Formula  Symmetry  Theory  Rms displacement along one axis at 0 K (Y) [Å]  Rms displacement along one axis at 0 K (Zr) [Å]  Rms displacement along one axis at 0 K (F) [Å]
YZr$_{2}$F$_{11}$  Ibam  r2SCAN meta-GGA  0.034  0.032  0.068